DFT results

Calculations on mobile holes (h⁺) in monoclinic AlCaLiN$_{2}$ (P2$_{1}$/c) with HSE06 + spin-orbit coupling yield a highest power factor normalised by the relaxation time at room temperature of 23 ×10¹⁰ W/(m K² s), a highest power factor normalised by the relaxation time at 600 K of 52 ×10¹⁰ W/(m K² s) and a highest power factor normalised by the relaxation time at 900 K of 62 ×10¹⁰ W/(m K² s).
With DD-PBE0, we obtain for monoclinic AlFrS$_{2}$ (C2/c) (on the lattice of FrGaS2) a computed bandgap energy of 5.22 eV.
With r2SCAN+rVV10 and r2SCAN, we obtain for Ge2SeS3 (Cm) a dominant Raman mode frequency of 305 cm^-1, a percentage contribution of the strongest mode to the total integrated Raman intensity of 26, a Raman scattering efficiency of the most intense mode of 1300 ×10⁻⁹ per cm per sr, a differential Raman cross section per unit volume summed over all lines of 4800 ×10⁻⁹ per cm per sr and a directionally averaged high-frequency permittivity of 4.76.
Calculations on rhombohedral Pt$_{2}$CoRh (R-3m) with HSE yield a density of states within about 0.2 eV of the Fermi energy of 0.582 states/eV per atom and a largest single-site spin moment (m$_{max}$) of 2.307 μ_B.